Calculated properties

Q: What does PET-OMat-S (machine-learned potential) give for SrPt2Al9 (#191)?
A: The unit cell volume is 233.1 Å³ and the number of atoms in the cell is 12.

Q: What does r2SCAN meta-GGA give for RbMo3As3 (P63/m)?
A: The unit-cell volume is 351.1 Å³ and the number of atoms in the cell is 14.